Calculated properties

r²SCAN predicts that KNaSO₄ [P3̄m1] has an average Bader charge of K of 0.87 e, an average Bader charge of Na of 0.92 e, an average Bader charge of S of 4.06 e and an average Bader charge of O of -1.46 e.
r2SCAN+U gives FeOF [P2₁/c] an average Bader charge of Fe of 1.98 e, an average Bader charge of O of -1.19 e and an average Bader charge of F of -0.79 e.
r2SCAN+U gives Cr₂(PO₄)Br [P2₁/c] an average Bader charge of Cr of 1.48 e, an average Bader charge of P of 3.89 e, an average Bader charge of O of -1.54 e and an average Bader charge of Br of -0.70 e.
r²SCAN gives SrPdAl₄ [Cmcm] an average Bader charge of Sr of 1.24 e, an average Bader charge of Pd of -3.38 e and an average Bader charge of Al of 0.54 e.